{"compound": "triclinic ScAsS3Se", "space_group": "P1", "method": "LDA", "unit cell volume (Z = 1) [Å³]": 134.9, "volume per atom [Å³]": 22.48}
{"compound": "Ti6Ni3AgAl2", "space_group": "I4mm", "method": "r²SCAN", "volume of the conventional unit cell [Å³]": 356.3, "number of formula units Z": 2}
{"compound": "Rh2In2Sn", "space_group": "P-3m1", "method": "PET-MAD-S 1.6 (machine-learned potential)", "cell volume (5 atoms) [Å³]": 95.81}
{"compound": "rhombohedral Cd5S4Se", "space_group": "R3m", "method": "GGA-PBEsol", "cell volume (hexagonal axes, 30 atoms) [Å³]": 760.5, "volume per atom [Å³]": 25.35}
{"compound": "tetragonal AgCuAlInS4", "space_group": "I-4", "method": "MACE-MPA-0 (machine-learned potential)", "conventional cell volume [Å³]": 349.0, "number of atoms in the cell": 16}
{"compound": "monoclinic BeHgZn2S3Se", "space_group": "Cm", "method": "r²SCAN+rVV10", "volume of the unit cell [Å³]": 323.0, "number of atoms in the cell": 16, "volume per atom [Å³]": 20.19}
{"compound": "monoclinic La6SiAs2S3", "space_group": "C2/m", "method": "r²SCAN+rVV10", "conventional cell volume [Å³]": 662.4, "number of formula units Z": 2}
{"compound": "trigonal La3GeS2", "space_group": "P-3m1", "method": "r²SCAN+rVV10", "conventional cell volume [Å³]": 163.7, "number of atoms in the cell": 6}
{"compound": "monoclinic CsNa2AuS2", "space_group": "C2/c", "method": "HSE", "volume of the conventional unit cell (Z = 4) [Å³]": 659.3}
{"compound": "monoclinic CsLiF2", "space_group": "C2/c", "method": "r²SCAN", "volume of the conventional unit cell (32 atoms) [Å³]": 570.2}
{"compound": "hexagonal Ti3Pt3GeSi2", "space_group": "P-6", "method": "MACE-MPA-0+D3(BJ) (machine-learned potential)", "volume of the conventional unit cell [Å³]": 131.7, "number of atoms in the cell": 9, "volume per atom [Å³]": 14.63}
{"compound": "tetragonal Pd5PbP", "space_group": "P4/mmm", "method": "GGA-PBEsol", "unit cell volume [Å³]": 110.5, "number of atoms in the cell": 7}